According to r2SCAN meta-GGA, AgPSe in Pnma, no. 62 has an electronic DOS at the Fermi energy of 0.14 per eV per atom.

According to r2SCAN meta-GGA, Ti6IrSe2 in P-62m has an electronic DOS at the Fermi energy of 0.54 per eV per atom.